Computed values

According to GGA-PBEsol, L21 GaFe$_2$Ti has a magnetic moment per formula unit of 0.87 μB.
At the r²SCAN level, ZnTl$_2$O$_2$ in No. 72 shows a magnetic moment per formula unit of 0.00 μB.
According to r²SCAN, ZrThO$_4$ in No. 4 has a magnetic moment per formula unit of 0.00 μB.
At the r²SCAN level, IrAlSr$_2$S$_5$ in No. 63 shows a magnetic moment per formula unit of 0.00 μB.
At the rVV10 level, C$_8$H$_{28}$F$_6$N$_2$O$_4$V$_2$ in No. 2 (remark: another spin order may be lower) shows a magnetic moment per formula unit of 2.0 μB.
At the r²SCAN level, Bi$_2$OF$_4$ in No. 15 shows a magnetic moment per formula unit of 0.00 μB.
According to r2SCAN+U, CaCoRuO6 in P312 has a magnetic moment per formula unit of 0.00 μB.
According to GGA-PBEsol, PtCoRhTa in No. 47 (remark: another spin order may be lower) has a magnetic moment per formula unit of 0.68 μB.
At the PBE+U level, NiBa$_2$OF$_5$ in No. 15 (remark: another spin order may be lower) shows a magnetic moment per formula unit of 1.00 μB.
At the r²SCAN level, PbTcNa$_2$ in No. 156 shows a magnetic moment per formula unit of 0.00 μB.
According to r²SCAN, Y$_2$CuS$_2$O$_{14}$Te$_2$ in No. 2 has a magnetic moment per formula unit of 0.00 μB.
According to r2SCAN+U, Cr$_2$MnTlO$_8$ in No. 12 has a magnetic moment per formula unit of 0.00 μB.
At the r²SCAN level, Fe$_5$B$_{12}$N$_{12}$Se$_5$ in No. 2 shows a magnetic moment per formula unit of 0.00 μB.
According to MS0, TiVSn2S8 in P-3m1 (remark: another spin order may be lower) has a magnetic moment per formula unit of 1.00 μB.
According to r2SCAN+U, WFeNdNaO$_6$ in No. 4 (remark: 4f moments left out) has a magnetic moment per formula unit of 0.00 μB.
According to r²SCAN, Rh$_{12}$Fe$_3$Ce in No. 123 has a magnetic moment per formula unit of 0.00 μB.
At the r2SCAN+U level, Mn$_8$Ca$_5$Sr$_3$O$_{21}$ in No. 1 shows a magnetic moment per formula unit of 30.00 μB.
At the HSE level, SiC$_2$N$_4$ in No. 224 shows a magnetic moment per formula unit of 0.00 μB.
At the r²SCAN level, Fe$_7$MnTa$_4$Hf$_4$ in No. 215 (remark: another spin order may be lower) shows a magnetic moment per formula unit of 3.32 μB.
According to r²SCAN, K$_3$Si$_3$B$_2$O$_{10}$Cl in No. 18 has a magnetic moment per formula unit of 0.00 μB.
According to r2SCANh, CrKr$_2$F$_{10}$ in No. 166 has a magnetic moment per formula unit of 0.00 μB.
At the r²SCAN level, Ga$_4$VSc in No. 119 shows a magnetic moment per formula unit of 0.00 μB.
At the WC level, Ag$_2$CoY$_3$ in No. 123 (remark: another spin order may be lower) shows a magnetic moment per formula unit of 0.66 μB.
According to HSE, V$_3$BaNS$_4$ in No. 4 (remark: the magnetic order is undecided) has a magnetic moment per formula unit of 0.00 μB.
At the r²SCAN level, Cu$_2$FeMnP$_2$ in No. 93 shows a magnetic moment per formula unit of 0.00 μB.
At the PBE+U level, schafarzikite-type CoSb$_2$O$_4$ shows a magnetic moment per formula unit of 0.00 μB.
At the r2SCAN+rVV10 level, Th$_2$BCl$_2$ in No. 166 shows a magnetic moment per formula unit of 0.00 μB.
According to r²SCAN, Mo$_2$Fe$_2$Cs$_4$O$_{11}$ in No. 11 has a magnetic moment per formula unit of 0.00 μB.
At the r²SCAN level, Mg$_2$La in No. 194 shows a magnetic moment per formula unit of 0.00 μB.
At the r2SCAN+rVV10 level, RbAgZnSb4 in F222 shows a magnetic moment per formula unit of 0.00 μB.
At the HISS level, Co3Pt3Cu in Cm (remark: another spin order may be lower) shows a magnetic moment per formula unit of 7.22 μB.
At the r²SCAN level, L12 Al$_3$Sc in No. 221 shows a magnetic moment per formula unit of 0.00 μB.